formula; symmetry; case; method; result; lab value
Cd3ZnSeTe3; R3m; -1.5% biaxial strain in the (10-10) plane; r2SCAN+D3(BJ)-ATM; "energy relative to the unstrained cell 3.209 meV/atom; mean in-plane stress, positive in tension -1.093 GPa"; -
monoclinic F6Na3Rh; P21/c, monoclinic; -; r2SCAN; "electrons per atom (filled shells, Rh 4d) 7.1; band centre from the valence band top (filled shells, Rh 4d) -1.82 eV; electrons per atom (filled shells, F 2p) 5.7; band centre from the valence band top (filled shells, F 2p) -4.12 eV"; -
hexagonal P3Sc5; P63/mcm, hexagonal; -; r2SCAN; "elastic constant (C11) 222 GPa; elastic constant (C12) 66.3 GPa; elastic constant (C13) 51.6 GPa; elastic constant (C33) 172 GPa; elastic constant (C44) 69.3 GPa"; -
LiGdSe2; I41/amd; -; r2SCAN shifted to the HSE06 gap; "theoretical onset above band gap 0.53 eV; onset of direct absorption at 10 per μm 3.11 eV; direct absorption at 589 nm 0.00 per μm; efficiency of an ideal solar cell 0.5 μm thick by direct absorption 5.0 %"; -
tetragonal ordered Ba2Sb0.5P0.5; P4/mmm, tetragonal; -; r2SCAN+rVV10; "interband ε2 (3 eV) 9.1; interband ε2 (5 eV) 6.8"; -
Ga4BAs5; I-4m2; +2% uniaxial strain along [100], other dimensions held; PBEsol; lowest optical phonon at the zone centre (negative if imaginary) 59.76 cm⁻¹; -
triclinic C18H18Cl2N2O2; P-1, triclinic; -; r2SCAN+rVV10; distance to the next valence band 0.49 eV; -
tetragonal Ga6LiNi; P4/mmm, tetragonal; -; optPBE-vdW; energy of formation -0.2 eV/atom; -
hexagonal IrMoSi; P-62m, hexagonal; -; r2SCAN; energy of formation -0.5 eV/atom; -
monoclinic Ag2CdGeS2Te2; C2, monoclinic; -; MACE-MPA-0 (machine-learned potential); bulk modulus 39 GPa; -
cubic beryllia (BeO); Pm-3n, cubic; under an applied pressure of 10 GPa; PBEsol; "lowest optical phonon at the zone centre (negative if imaginary) 308.9 cm⁻¹; mean lattice thermal conductivity at 300 K 72.06 W/(m K); mean lattice thermal conductivity at 300 K with a single isotope of each element 72.25 W/(m K)"; BeO (P63mc) at ambient pressure: thermal conductivity 272 W/(m K) (300 K, 99.5% BeO)
orthorhombic CCaO5Te; Pbca, orthorhombic; -; HSE06; theoretical band gap 5.5 eV; -